Hf3SiC(110) surface (Cmcm, orthorhombic), 13.0 Å thin film; DFT-PBEsol; E_surf 2.70 J/m²
kyawthuite (bismuth antimonate), (11-1) surface; DFT-r2SCAN; E_surf 0.82 J/m²
ZnHPO4·H2O(001) surface (P1, triclinic); r2SCAN+rVV10 (remark: may be polar); E_surf 0.87 J/m²
Nb2PdAl3(11-20) surface (P63/mmc, hexagonal); DFT-r2SCAN; E_surf 2.20 J/m²
Ni13Pt2(1-10) surface (P-1, triclinic); DFT-r2SCAN; E_surf 1.99 J/m²
stannous sulfate(001) surface (P-1, triclinic), O termination above Sn; r2SCAN+rVV10; E_surf 0.17 J/m²
AgCdGaTe3 (C2221), (310) surface; DFT-r2SCAN; E_surf 0.28 J/m²
Rb16B8O21(010) surface (P1, triclinic); DFT-r2SCAN; E_surf 0.33 J/m²
Ga3B2P3Sb2 (R3m), (11-20) surface, 3.8 Å film; DFT-PBEsol; E_surf 0.44 J/m²
caesium calcium bromide(100) surface (Cmcm, orthorhombic), 8.6 Å thin film; r2SCAN+D3(BJ)+SOC (remark: doubtful: it includes the strain energy of another functional's geometry); E_surf 0.38 J/m²
Hf4Al3(11-23) surface (P6/mmm, hexagonal); DFT-r2SCAN; E_surf 2.13 J/m²
LaRhGe3(110) surface (I4mm, tetragonal); DFT-PBEsol; E_surf 1.25 J/m²
SiTe2O8(11-2) surface (P2/c, monoclinic); DFT-r2SCAN; E_surf 0.98 J/m²
Ti3SiO(130) surface (Cmcm, orthorhombic), Si termination above Ti; DFT-r2SCAN; E_surf 1.58 J/m²
Zr2ZnN(11-20) surface (R-3m, rhombohedral), 9.8 Å thin film; DFT-r2SCAN; E_surf 1.90 J/m²
Sc4SbTe4 (C2/m), (201) surface; r2SCAN+rVV10; E_surf 0.58 J/m²
CaSn2Se3(010) surface (C2/m, monoclinic), 6.3 Å thin film; DFT (LDA) (remark: doubtful: it includes the strain energy of another functional's geometry); E_surf 0.77 J/m²
Cs9TaAs8I6(112) surface (P4, tetragonal); r2SCAN+rVV10 (remark: perhaps lowered by a distortion); E_surf 0.18 J/m²
CsCl-type YAg(110) surface, YAg termination above YAg; DFT-r2SCAN; E_surf 1.08 J/m²
chalcopyrite ZnSiSb2(116) surface; DFT-r2SCAN; E_surf 0.63 J/m²
Zr3W4N12(110) surface (P4/nbm, tetragonal); DFT-r2SCAN (remark: perhaps lowered by a distortion); E_surf 1.28 J/m²
ZrTeO4(031) surface (C2/c, monoclinic); DFT-r2SCAN (remark: perhaps lowered by a distortion); E_surf 0.26 J/m²
Y5CuGa4(101) surface (P4/mmm, tetragonal), 13.7 Å thin film; DFT-r2SCAN; E_surf 1.35 J/m²
Hf4ZrN5 (I4/m), (100) surface; DFT-r2SCAN; E_surf 2.11 J/m²
Ti2Pd5(201) surface (C2/c, monoclinic); DFT-r2SCAN; E_surf 1.73 J/m²
Ti3Ni(001) surface (Cmcm, orthorhombic), 8.2 Å thin film; DFT-PBEsol; E_surf 2.12 J/m²
NiPd (R-3m), (10-11) surface; DFT-r2SCAN; E_surf 1.92 J/m²
Ba3Zn4Ge4 (Immm), (010) surface, ending in Ba3Zn4Ge4 over Ba3Zn4Ge4; DFT-r2SCAN; E_surf 0.84 J/m²
CdAl5 (P6/mmm), (10-10) surface; r2SCAN+rVV10; E_surf 0.82 J/m²
Fe4Co3Ni (P4/mmm), (101) surface; DFT-r2SCAN; E_surf 2.63 J/m²
RaCaF4(021) surface (Cmc21, orthorhombic); r2SCAN+rVV10 (remark: perhaps lowered by a distortion); E_surf 0.61 J/m²
Sc2Ir(211) surface (Fd-3m, cubic); DFT-r2SCAN; E_surf 1.58 J/m²